* yttrium rhodium neptunium oxide (YRhNpO6) in #163: DFT-r2SCAN effective mass of electrons in the (001) plane 3.7 m₀, conduction-band effective mass along c 16 m₀
* Rb3TlO3 in C2/m: DFT-r2SCAN conduction-band effective mass at 16° from [101] 0.43 m₀, electron effective mass along [010] 0.46 m₀, conduction-band effective mass at 10° from [10−1] 0.62 m₀
* La2ZnPtO6 in P21/c: DFT-r2SCAN electron effective mass along [010] 1.1 m₀, effective electron mass at 7° to the ab-plane normal 1.2 m₀, electron effective mass at 7° from the a axis 1.4 m₀
* cesium beryllium hydride (Cs2BeH4) in #62: DFT-r2SCAN electron effective mass along [010] 1.1 m₀, me* along a 1.2 m₀, conduction-band effective mass along c 1.5 m₀
* beta-lithium vanadyl arsenate: r2SCAN+U electron effective mass along [010] 1.3 m₀, me* along a 2.2 m₀, conduction-band effective mass along c 31 m₀
* Ge3TeSe2 in #11: r2SCAN+rVV10 electron effective mass along [010] 0.17 m₀, electron effective mass at 2° from the a axis 0.23 m₀, effective electron mass at 2° to the ab-plane normal 0.40 m₀
* AgAsSeO6 in #149: DFT-r2SCAN effective mass of electrons in the (001) plane 0.35 m₀, conduction-band effective mass along c 0.53 m₀
* tetragonal bismuth oxybromide in #129: r2SCAN+rVV10 effective mass of electrons in the (001) plane 0.27 m₀, conduction-band effective mass along c 1.4 m₀
* SrGa2As2 in P63/mmc: DFT-r2SCAN effective mass of electrons in the (001) plane 0.085 m₀, conduction-band effective mass along c 0.036 m₀
* LiFeF5 in C2/c: r2SCAN+U electron effective mass along [010] 3.0 m₀, me* along [101] 6.1 m₀
* cesium thallium calcium bromide (Cs3TlCa2Br9) in #164: r2SCAN+rVV10 effective mass of electrons in the (001) plane 2.9 m₀, conduction-band effective mass along c 7.8 m₀
* cesium uranium neptunium oxide (CsUNpO6) in #74: DFT-r2SCAN electron effective mass along [010] 8.9 m₀
* bismuth cadmium selenide (Bi4CdSe7) in #164: r2SCAN+rVV10 effective mass of electrons in the (001) plane 0.13 m₀, conduction-band effective mass along c 0.73 m₀
* SrVTeO6 in #149: DFT-r2SCAN effective mass of electrons in the (001) plane 12 m₀
* zinc manganese fluoride (ZnMn3F8) in #21: r2SCAN+U conduction-band effective mass along c 0.55 m₀, electron effective mass along [010] 0.56 m₀, me* along a 0.61 m₀
* (H3O)Cl·5H2O in #57: r2SCAN+rVV10 electron effective mass along [010] 0.48 m₀, me* along a 0.49 m₀, conduction-band effective mass along c 0.51 m₀